DFT (r2SCAN) predicts that TaTcSi (P-62m) has a colour CIELAB (L*) of 78, a colour CIELAB (a*) of -2, a colour CIELAB (b*) of 1 and a colour CIELAB (C*) of 3.
r2SCAN+rVV10 gives CaSn3Te4 (I4/mmm) an energy above hull of 14 meV/atom, a cohesive energy of 3.51 eV/atom, a density of 5.89 g/cm³ and a formation energy with spin-orbit coupling of -0.668 eV/atom.
r2SCAN and r2SCAN+rVV10 gives CdZn2Te3 (Cc) a refractive indices for light polarised (at θ = 29° from z and φ = 180° from x) of 2.777, a refractive indices for light polarised (along b) of 2.790 and a refractive indices for light polarised (at θ = 61° from z and φ = 0° from x) of 2.790.
DFT (r2SCAN) gives Pd2AuBi (Fm-3m) an interband ε2 (0.5 eV) of 33, an interband ε2 (0.75 eV) of 25, an interband ε2 (1 eV) of 22, an interband ε2 (1.25 eV) of 19, an interband ε2 (1.5 eV) of 14 and an interband ε2 (2 eV) of 21.
r2SCAN+rVV10 gives Y2Sc3Sb2 (C2/m) a mean Bader charge (Y) of 1.26 e, a mean Bader charge (Sc) of 0.68 e and a mean Bader charge (Sb) of -2.29 e.
r2SCAN+rVV10 gives Cs5AgBi2 (R-3m) an electrons per atom (filled shells, Bi 6p) of 4.6 and a band centre from the valence band top (filled shells, Bi 6p) of -0.70 eV.
hybrid DFT (HSE06) gives Zn on Si's site in Zn2SiO4 (I-42d) a transition level above valence band (-1/-2) of 2.26 eV and a transition level below conduction band (-1/-2) of 2.47 eV.
DFT (r2SCAN) predicts that VAu (P2_1/m) has a lowest optical phonon at the zone centre (negative if imaginary) of 36.02 cm⁻¹.
r2SCAN+U+rVV10 gives CsTlMoBr6 (P-31c) an effective density of valence states at 300 K of 9.5e+20 per cm³, a distance to the next valence band of its spin of 0.00 eV and a distance to the valence top of the other spin of 0.77 eV.
hybrid DFT (HSE06) gives Sn4Se3SC4N4F4 (Pm) a theoretical smallest direct gap of 3.595 eV.
DFT (r2SCAN) gives Na3NpF7 (Cm) an energy above hull of 33 meV/atom, a cohesive energy of 4.70 eV/atom, a density of 4.42 g/cm³ and a formation energy with spin-orbit coupling of -3.453 eV/atom.
DFT (r2SCAN) gives FeIrSi (Pnma) a largest atomic moment of 3.03 μB, a magnetisation of 0.86 T, a size of the spin polarisation at Fermi level of 24 % and a lead of parallel spins over the best other order of 49 meV per magnetic atom.
PET-OMAD-S (machine-learned potential) predicts that Al4NAs2P (I-4) has a lowest optical phonon at the zone centre (negative if imaginary) of 99.03 cm⁻¹.
an optimally tuned hybrid with spin-orbit coupling gives Ca2Ga2Se2S3 (P-3m1) a theoretical band gap of 2.6 eV.
DFT (r2SCAN) gives a random mixed crystal of GaN0.967P0.033 (P6_3mc) an energy of formation of -0.6 eV/atom.
r2SCAN+U predicts that LaV(PO4)2 (C2) (at 600 K) has a lattice thermal conductivity of 1.8 W/(m K), an isotopically pure lattice thermal conductivity of 1.8 W/(m K), a lattice thermal conductivity in 100 nm grains of 1.7 W/(m K), a lattice thermal diffusivity of 0.64 mm²/s, an isochoric heat capacity of 2.85 MJ/(m³ K) and a heat capacity weighted anharmonic linewidth percent of frequency of 5.6.
DFT (r2SCAN) predicts that SrBON (P2_1/c) has an elastic constant (C46) of 5.3 GPa.
DFT (r2SCAN) predicts that a TiGe2/InP(110) stack has an interface energy of 0.73 J/m².
DFT-LDA predicts that SiN2 (Pa-3) (+2.4% uniaxial strain along [001], other dimensions held) (remark: doubtful) has a hole mass (harmonic mean over directions) of 0.711 m_e.
PET-OMAD-S (machine-learned potential) gives Ca substituting for Ba (site 1 of 2) in NaBa3Ru2O9 (P-3m1) (1 in 6) a substitution energy of 0.5 eV.
DFT (r2SCAN) gives Ti4Rh4Pt5 (I4/m) an energy of formation of -0.8 eV/atom.
DFT (r2SCAN) gives BaRhF6 (R-3) a magnetisation of 0.10 T.
a dielectric-dependent hybrid + spin-orbit coupling gives the KTaO3/PbTiO3 heterojunction grown on Ba0.5Pb0.5Sn0.5Ti0.5O3(001) a hole barrier from the first layer into the second of -1.157 eV, a theoretical first layer's gap of 3.682 eV and a theoretical second layer's gap of 2.307 eV.
r2SCAN+rVV10 predicts that Rb2MnVS4 (Fddd) has a net moment of 0.0 μB/atom.
DFT (r2SCAN) gives 27R-silicon carbide a lowest optical phonon at the zone centre (negative if imaginary) of 103.3 cm⁻¹, a mean electronic relative permittivity of 6.616, a long-wavelength refractive index (mean over directions) of 2.572 and a birefringence (extraordinary less ordinary index) of 0.046. When SiC (3C, F-43m) is measured, the electronic permittivity is 6.52. When SiC (4H, P63mc) is measured, the refractive index is 2.6. When SiC (moissanite, P63mc) is measured, the size of the birefringence is 0.043 (synthetic).
r2SCAN+rVV10 gives orthorhombic Sb2Se3(100) deposited on rhombohedral LaCuO2(01-12) a work of separation of 0.48 J/m², a shortest distance across of 2.88 Å and an interface dipole of 0.28 eV.
DFT (r2SCAN) gives a dilute Au solute in ScZr3N (Pm-3m) a heat of solution of Au of -1.39 eV, a heat of solution of Au at saturation of 0.52 eV and a change of volume by one atom of Au of -7.0 Å³.
hybrid DFT (HSE06) predicts that a substitutional Ge impurity at the As site (Ge_As) in skutterudite cobalt triarsenide has a transition level above valence band (0/-1) of 0.00 eV and a transition level below conduction band (0/-1) of 0.61 eV.
optB88-vdW predicts that Zn5Ge (C2/m) (on the lattice of Pd5Ge) has a density of states within about 0.2 eV of the Fermi level of 0.313 states/eV per atom.
r2SCAN+rVV10 predicts that ordered Sn0.5Ge0.5Se (P2_1/m) has an interband ε2 (3 eV) of 23 and an interband ε2 (5 eV) of 4.4.
DFT (r2SCAN) gives HfMn (Pm-3m) an interband ε2 (0.5 eV) of 25, an interband ε2 (0.75 eV) of 14, an interband ε2 (1 eV) of 13, an interband ε2 (1.25 eV) of 12, an interband ε2 (1.5 eV) of 8.1 and an interband ε2 (2 eV) of 6.1.
derived from HSE06, and from the study of self-trapping (r2SCAN, with the carrier's self-interaction removed), with any spin-orbit correction predicts that YNb3O9 (P2_1) has a theoretical band gap, with any spin-orbit shift, less the depth of the self-trapped hole's level of 2.43 eV.